First-principles data

crystal & space group & system & functional & remark & result \\
\hline
CeEuCo$_4$Si$_4$ & P4/mmm, No. 123 & europium-151 Mössbauer spectra & r2SCAN & - & δ(Eu) relative to EuF$_3$ -5.1 mm/s; Eu quadrupole coupling constant -10.00 mm/s; Eu-site V$_{zz}$ -7.95 ×10²¹ V/m²; electric field gradient asymmetry η at the europium nucleus 0.00 \\
Eu$_3$SnI$_8$ & R$\bar{3}$m, No. 166 & - & r2SCAN+rVV10 & - & enthalpy of formation -1.51 eV atom⁻¹ \\
hexagonal SrCuAs (0001) with a hexagonal niobium disilicide (0001) overlayer & - & - & r2SCAN+rVV10 with HSE06 band edges & this method failed a lab check: a barrier's change between two metals on one substrate & barrier height Φ$_{Bn}$ 0.79 eV; barrier height Φ$_{Bp}$ -0.26 eV \\
AgZnInTe$_3$ & Cm, No. 8 & - & PBEsol & - & cell volume per atom 31.3 A^3/atom \\
Mg2AsI6Br & P-3 & - & HSE06 & - & net magnetic moment μ 0.00 μB per atom \\
Eu$_2$Pd$_2$In & C2/c, No. 15 & - & r2SCAN & - & Eu-site V$_{zz}$ 8.82 ×10²¹ V/m²; electric field gradient asymmetry η at the europium nucleus 0.94; absolute value of eQV_zz/h at the europium nucleus 193 MHz; frequency of the uppermost Eu NQR line 51.4 MHz; Pd-site V$_{zz}$ 10.7 ×10²¹ V/m²; electric field gradient asymmetry η at the palladium nucleus 0.57 \\
ThTa$_2$O$_7$ & C2/m, No. 12 & (4 0 $\bar{1}$) face & r2SCAN & - & surface formation energy 0.98 J/m² \\
CaAs$_2$O$_6$ & C2/m, No. 12 & - & r2SCAN & - & calculated VBM–CBM gap 3.65 eV \\